Computed values

Calculations on A15 Ta3Au (space group Pm-3n) with PBEsol yield a unit cell volume of 138.8 Å³ and a number of formula units Z of 2.